DFT results

1. Ba$_3$As$_2$Bi (#189): r2SCAN meta-GGA m$_h$* (harmonic average over directions) 0.684 m_e
2. PbAg$_2$S$_2$ (#164): WC (remark: doubtful: the gap is so narrow that the bands may be inverted) m$_h$* (harmonic average over directions) 0.842 m_e
3. AuAlS2 (C2/c): r2SCAN+SOC m$_h$* (harmonic average over directions) 0.451 m_e
4. ordered AlAs$_{0.25}$Sb$_{0.75}$ (#121): DFT (PBEsol) m$_h$* (harmonic average over directions) 0.183 m_e, shear modulus (VRH average) 30.87 GPa, isotropic Young's modulus in the Voigt–Reuss–Hill (VRH) scheme 78.60 GPa, elastic stiffness constant C$_{11}$ 86.27 GPa, elastic stiffness constant C$_{12}$ 43.47 GPa
5. Li$_7$BiO$_6$ (#146), on the lattice of Li7NbO6: mBJ (remark: doubtful) m$_h$* (harmonic average over directions) 3.140 m_e
6. C$_7$H$_7$ClN$_2$S (#2), at 2 GPa: r2SCAN+D3(BJ) (remark: doubtful) m$_h$* (harmonic average over directions) 2.358 m_e
7. KN3 (R-3m): mBEEF m$_h$* (harmonic average over directions) 2.462 m_e
8. Fr$_3$HCl$_2$ (#164): r2SCAN meta-GGA (remark: doubtful) m$_h$* (harmonic average over directions) 7.050 m_e
9. BaSeI (#71): r2SCAN meta-GGA (remark: doubtful) m$_h$* (harmonic average over directions) 2.458 m_e
10. Al3PAsSb (C222): optB88-vdW m$_h$* (harmonic average over directions) 0.257 m_e
11. CsNaLiAs (R3m): r2SCAN meta-GGA (remark: doubtful) m$_h$* (harmonic average over directions) 0.701 m_e
12. ordered Cd$_{0.25}$Mg$_{0.75}$O (#115): r2SCAN meta-GGA (remark: doubtful) m$_h$* (harmonic average over directions) 1.399 m_e
13. CuInHf$_2$O$_6$ (#146): DFT (PBEsol) (remark: doubtful) m$_h$* (harmonic average over directions) 4.648 m_e
14. CsRbKBi (#216): DFT-LDA (remark: doubtful) m$_h$* (harmonic average over directions) 0.641 m_e
15. Fr$_3$ScF$_6$ (#87): DFT (PBEsol) (remark: doubtful: two programs disagree under PBEsol) m$_h$* (harmonic average over directions) 3.212 m_e
16. Cd$_2$Sn$_2$SiO$_8$ (#12): r2SCAN meta-GGA (remark: doubtful) m$_h$* (harmonic average over directions) 1.724 m_e
17. Cs$_2$AuAs (#63): HLE17 m$_h$* (harmonic average over directions) 1.515 m_e
18. Cs2MgSi (Cmcm): SOGGA m$_h$* (harmonic average over directions) 0.584 m_e, shear modulus (VRH average) 5.93 GPa, isotropic Young's modulus in the Voigt–Reuss–Hill (VRH) scheme 15.53 GPa, ν$_{VRH}$ 0.308, longitudinal sound velocity v$_l$ (polycrystalline) 2.531 km s⁻¹
19. Mg$_2$AsN$_3$ (#36): r2SCAN meta-GGA m$_h$* (harmonic average over directions) 1.310 m_e, shear modulus (VRH average) 77.89 GPa, isotropic Young's modulus in the Voigt–Reuss–Hill (VRH) scheme 198.1 GPa, ν$_{VRH}$ 0.271, longitudinal sound velocity v$_l$ (polycrystalline) 8.054 km s⁻¹
20. YAlO$_2$S (#99): DFT-LDA (remark: doubtful) m$_h$* (harmonic average over directions) 0.757 m_e
21. Hg2Zn4S3Se3 (P3m1): GLLB-SC m$_h$* (harmonic average over directions) 0.286 m_e
22. Ne (neon) (#225): DFT-LDA (remark: doubtful) m$_h$* (harmonic average over directions) 3.849 m_e
23. TlRbSn2O3 (R-3m): rSCAN m$_h$* (harmonic average over directions) 0.295 m_e
24. MgHg$_2$Zn$_3$Te$_6$ (#156): GLLB-SC m$_h$* (harmonic average over directions) 0.181 m_e